First-principles data

compound; symmetry; functional; result
Nb₂WZrHfN₅; Imm2; GGA-PBE; "volume of the unit cell 223.1 Å³; number of formula units Z 2"
Ga₂GeS; I-42d; HSE; volume of the unit cell (16 atoms) 356.6 Å³
LiFeVP₄O₁₄; P1; r²SCAN+U; "conventional cell volume 255.8 Å³; number of formula units Z 1"
L21 GaVFe₂; -; r²SCAN; cell volume V (Z = 4) 194.4 Å³